crystal, space group, functional, remark, total spin moment [μB per formula unit]
F6 Mo1 Tl1, R3̄, GGA-PBEsol, another spin order may be lower, 1.00
Fe1 Mg1 Pd2, Pmmm, GGA-PBEsol, not the ground state, 3.41
V2SiO6, P21/m, r²SCAN+U, -, 0.00
Na1 O9 Os3, P3̄m1, GGA-PBEsol, -, 0.00
Bi1 La5 Zn2, I4/mcm, r²SCAN, -, 0.60
Nb₆Fe₇ mu phase, -, GGA-PBEsol, other calculations of this phase find no net moment, 8.85
Co3 F14 Sr4, P6̄2m, PBE+U, another spin order may be lower, 9.01
Cu1 Nb1 Pd2, P4/mmm, HSE, another spin order may be lower, 2.14